Computed values

With DFT-r2SCAN, we obtain for Ca₂Ni₁₆Zn [R3m, rhombohedral] a mean Ca Bader volume of 12.1 Å^3, a mean Ni Bader volume of 12.6 Å^3 and a mean Zn Bader volume of 11.4 Å^3.
With DFT-r2SCAN, we obtain for Ca2InIrO6 [P21/c] a mean Ca Bader volume of 11.5 Å^3, a mean In Bader volume of 11.4 Å^3, a mean Ir Bader volume of 11.3 Å^3 and a mean O Bader volume of 12.8 Å^3.
Calculations on La4Ni2Au5 [P2/m] with DFT-r2SCAN yield a mean La Bader volume of 21.8 Å^3, a mean Ni Bader volume of 17.7 Å^3 and a mean Au Bader volume of 27.5 Å^3.
Calculations on PdAu₃In₂ [C2/m, monoclinic] with DFT-r2SCAN yield a mean Pd Bader volume of 19.5 Å^3, a mean Au Bader volume of 19.8 Å^3 and a mean In Bader volume of 17.1 Å^3.
With DFT-r2SCAN, we obtain for Zr₂Pt₉Bi [P4/mmm, tetragonal] a mean Zr Bader volume of 11.4 Å^3, a mean Pt Bader volume of 17.9 Å^3 and a mean Bi Bader volume of 17.4 Å^3.
Calculations on Sr₅Ge₄ [Pnma, orthorhombic] with DFT-r2SCAN yield a mean Sr Bader volume of 22.3 Å^3 and a mean Ge Bader volume of 42.6 Å^3.
Calculations on Rb₂CrBr₆ [Fm3̄m, cubic] with r²SCAN+U+rVV10 yield a mean Rb Bader volume of 27.2 Å^3, a mean Cr Bader volume of 9.9 Å^3 and a mean Br Bader volume of 34.7 Å^3.
With r²SCAN+rVV10, we obtain for AuSb₃S [P2₁/m, monoclinic] a mean Au Bader volume of 24.3 Å^3, a mean Sb Bader volume of 25.4 Å^3 and a mean S Bader volume of 24.5 Å^3.
Calculations on Mg₅NiAg [P4/mmm, tetragonal] with DFT-r2SCAN yield a mean Mg Bader volume of 8.1 Å^3, a mean Ni Bader volume of 49.5 Å^3 and a mean Ag Bader volume of 44.9 Å^3.
Calculations on Ag₁₂Te₆Se [R3̄, rhombohedral] with DFT-r2SCAN yield a mean Ag Bader volume of 19.8 Å^3, a mean Te Bader volume of 31.1 Å^3 and a mean Se Bader volume of 25.0 Å^3.
With DFT-r2SCAN, we obtain for TaVNi [Amm2, orthorhombic] a mean Ta Bader volume of 16.1 Å^3, a mean V Bader volume of 11.4 Å^3 and a mean Ni Bader volume of 13.7 Å^3.
With r²SCAN+rVV10, we obtain for Sr₂SnSb₂ [P4/mbm, tetragonal] a mean Sr Bader volume of 20.9 Å^3, a mean Sn Bader volume of 39.7 Å^3 and a mean Sb Bader volume of 40.0 Å^3.
With r²SCAN+rVV10, we obtain for Cs₂AgNbS₄ [Fddd, orthorhombic] a mean Cs Bader volume of 39.1 Å^3, a mean Ag Bader volume of 21.5 Å^3, a mean Nb Bader volume of 13.9 Å^3 and a mean S Bader volume of 34.1 Å^3.
Calculations on CaMg₇Ni₅ [Imm2, orthorhombic] with DFT-r2SCAN yield a mean Ca Bader volume of 14.4 Å^3, a mean Mg Bader volume of 7.9 Å^3 and a mean Ni Bader volume of 29.1 Å^3.
With DFT-r2SCAN, we obtain for Pt₄GaGe [P4/mmm, tetragonal] a mean Pt Bader volume of 19.5 Å^3, a mean Ga Bader volume of 9.7 Å^3 and a mean Ge Bader volume of 10.7 Å^3.
Calculations on Hf6CuZn5 [Immm] with DFT-r2SCAN yield a mean Hf Bader volume of 16.4 Å^3, a mean Cu Bader volume of 17.9 Å^3 and a mean Zn Bader volume of 18.7 Å^3.